First-principles data

AM05 run on Cu3Sn [I4/mmm] finished: cell volume (8 atoms) = 111.1 Å³
PBEsol run on CrHg6 [Fm-3m, cubic] finished: volume of the conventional unit cell = 633.4 Å³, number of atoms in the cell = 28
r2SCAN+D3(BJ)+SOC run on Bi3InSe6 [R3m] finished: volume of the conventional unit cell (hexagonal axes) = 838.3 Å³, number of formula units Z = 3
PBE+D4 run on BiTe [P-3m1] finished: unit-cell volume (12 atoms) = 403.8 Å³, volume per atom = 33.65 Å³
revPBE run on Hg3SSeTe [Imm2, orthorhombic] finished: unit-cell volume = 296.9 Å³, number of formula units Z = 2
HSE06 run on Au6Ge5In2Sn3Sr4 [Fmm2, orthorhombic] finished: unit-cell volume = 1880 Å³, number of formula units Z = 4, volume per atom = 23.50 Å³
r2SCAN+rVV10 run on F6Hg3S2Si [P-3m1, trigonal] finished: cell volume = 203.5 Å³, number of atoms in the cell = 12, volume per atom = 16.96 Å³
r²SCAN run on Al4Ca2Pd3Zn [P-4m2, tetragonal] finished: unit cell volume (Z = 1) = 190.1 Å³
LAK run on Cd5STe4 [I-4m2, tetragonal] finished: cell volume = 701.0 Å³, number of formula units Z = 2, volume per atom = 35.05 Å³
PBEsol run on ZrTiO4 [P21/m] finished: unit cell volume = 128.5 Å³, number of atoms in the cell = 12, volume per atom = 10.71 Å³
MACE-MPA-0 (machine-learned potential) run on BaAl2HfO6 [I-42m] finished: cell volume = 222.3 Å³, number of atoms in the cell = 20, volume per atom = 11.11 Å³
PBEsol run on AlGaGeLaZn [P4mm, tetragonal] finished: unit cell volume (Z = 4) = 390.8 Å³
r2SCAN+U run on Bi2Mg6O9 [P-1, triclinic] finished: cell volume V = 394.4 Å³, number of atoms in the cell = 34
r2SCAN+rVV10 run on AuCoNa2O4 [Amm2, orthorhombic] (remark: not the ground state) finished: unit cell volume = 214.8 Å³, number of atoms in the cell = 16, volume per atom = 13.43 Å³
r²SCAN run on B2N3Rh2Y3 [I4/mmm, tetragonal] finished: cell volume = 262.8 Å³, number of formula units Z = 2, volume per atom = 13.14 Å³
HSE06 run on Cs2Hg6S7 [P42nm] finished: volume of the conventional unit cell = 849.0 Å³, number of formula units Z = 2